{"compound": "Nd(0001) deposited on AlAs(110)", "method": "r2SCAN+rVV10", "remark": "this method failed a lab check: work of separation", "work of separation [J/m2]": 2.07}
{"compound": "HfRu(111) deposited on CrB₄(101)", "method": "r2SCAN+rVV10", "work of separation [J/m2]": 4.00, "shortest distance across the interface [Å]": 2.01, "contact potential difference Φ(HfRu) − Φ(CrB₄) [eV]": -1.13}
{"compound": "MgO(100) deposited on RbLaS₂(101̄4)", "method": "r2SCAN+rVV10", "work of separation [J/m2]": 0.54, "shortest distance across the interface [Å]": 2.55, "interfacial dipole [eV]": -0.13}
{"compound": "P4/nmm PbClF(001) on I-42d CdSnP2(100)", "method": "r2SCAN+rVV10", "work of separation [J/m2]": 0.404, "shortest distance across the interface [Å]": 2.76, "interfacial dipole [eV]": 0.206}
{"compound": "BeS(100) deposited on cubic ZnS(100), fit 2", "method": "r2SCAN+rVV10", "work of separation [J/m2]": 1.46, "shortest distance across the interface [Å]": 2.04, "interfacial dipole [eV]": 0.0963}
{"compound": "Ga₂AsP(100) [zincblende (110)] deposited on BaSnO₃(100)", "method": "r2SCAN+rVV10", "work of separation [J/m2]": 1.15, "shortest distance across the interface [Å]": 1.90, "interfacial dipole [eV]": 0.980}
{"compound": "TiN(100) deposited on NaRhO₂(101̄4)", "method": "r2SCAN+rVV10", "remark": "this method failed a lab check: work of separation", "work of separation [J/m2]": 2.92}
{"compound": "RuP₂(010) deposited on Cu₂CdSnTe₄(101)", "method": "r2SCAN+rVV10", "work of separation [J/m2]": 1.11, "shortest distance across the interface [Å]": 2.20, "interfacial dipole [eV]": 0.237}
{"compound": "hexagonal BN(0001) deposited on SrGeTeO₆(0001)", "method": "r2SCAN+rVV10", "work of separation [J/m2]": 0.359, "shortest distance across the interface [Å]": 2.97, "interfacial dipole [eV]": 0.243}
{"compound": "Pnnm OsP2(010) on P63/mmc MoTe2(0001)", "method": "r2SCAN+rVV10", "work of separation [J/m2]": 0.616, "shortest distance across the interface [Å]": 2.94, "interfacial dipole [eV]": 0.865}
{"compound": "Cu(001) coating on Zr-terminated SrZrO₃(010) (orthorhombic perovskite structure)", "method": "r2SCAN+rVV10", "remark": "this method failed a lab check: a work of adhesion's change between two substrates", "work of separation [J/m2]": 1.25, "work of adhesion (limited to the metal's work of cohesion) [J/m2]": 1.25, "wetting angle [deg]": 112}
{"compound": "Os(0001) coating on Na₂O(111) (antifluorite structure)", "method": "r2SCAN+rVV10", "remark": "this method failed a lab check: a work of adhesion's change between two substrates", "work of separation [J/m2]": 0.70, "work of adhesion (limited to the metal's work of cohesion) [J/m2]": 0.70, "wetting angle [deg]": 144}
{"compound": "SnS₂(0001) deposited on tetragonal GeO₂(110)", "method": "r2SCAN+rVV10", "work of separation [J/m2]": 0.286, "shortest distance across the interface [Å]": 3.00, "interfacial dipole [eV]": -0.0637}
{"compound": "TaN(112̄0) (P6̄m2) deposited on TlAlF₄(001)", "method": "r2SCAN+rVV10", "remark": "this method failed a lab check: work of separation", "work of separation [J/m2]": 0.74}
{"compound": "Al(111) deposited on BaSe(100)", "method": "r2SCAN+rVV10", "remark": "this method failed a lab check: work of separation", "work of separation [J/m2]": 0.672}
{"compound": "Fm-3m ErAs(100) on P6/mmm SrPd5(10-10)", "method": "r2SCAN+rVV10", "work of separation [J/m2]": 2.24, "shortest distance across the interface [Å]": 2.37, "contact potential difference Φ(ErAs) − Φ(SrPd₅) [eV]": -1.27}
{"compound": "Cmcm YGe(010) on P63mc ZnS(10-10) [4H polytype]", "method": "r2SCAN+rVV10", "remark": "this method failed a lab check: work of separation", "work of separation [J/m2]": 1.55}
{"compound": "Pm-3m ZrRu(100) on Fm-3m ZrN(100)", "method": "r2SCAN+rVV10", "work of separation [J/m2]": 5.13, "shortest distance across the interface [Å]": 2.11, "contact potential difference Φ(ZrRu) − Φ(ZrN) [eV]": 1.94}
{"compound": "Fm-3m Pt(110) on I4/mmm Y2BiO2(103), fit 4", "method": "r2SCAN+rVV10", "work of separation [J/m2]": 2.53, "shortest distance across the interface [Å]": 2.15, "contact potential difference Φ(Pt) − Φ(Y₂BiO₂) [eV]": 1.80}
{"compound": "InN(112̄0) deposited on CoCr₂O₄(100)", "method": "r2SCAN+rVV10", "work of separation [J/m2]": 2.50, "shortest distance across the interface [Å]": 1.90, "interfacial dipole [eV]": -1.08}
{"compound": "Si(111) deposited on rhombohedral Ga₂O₃(0001)", "method": "r2SCAN+rVV10", "work of separation [J/m2]": 1.68, "shortest distance across the interface [Å]": 1.74, "interfacial dipole [eV]": 1.60}
{"compound": "NiO(100) deposited on LiC(112)", "method": "r2SCAN+rVV10", "work of separation [J/m2]": 1.02, "shortest distance across the interface [Å]": 1.96, "interfacial dipole [eV]": 0.0784}
{"compound": "P63mc CdS(11-20) on P212121 Ag2SiO3(001)", "method": "r2SCAN+rVV10", "work of separation [J/m2]": 1.18, "shortest distance across the interface [Å]": 2.18, "interfacial dipole [eV]": 0.51}
{"compound": "Pm-3m LaAlO3(110) on Ia-3 Y2O3(110)", "method": "r2SCAN+rVV10", "work of separation [J/m2]": 1.63, "shortest distance across the interface [Å]": 2.20, "interfacial dipole [eV]": 1.20}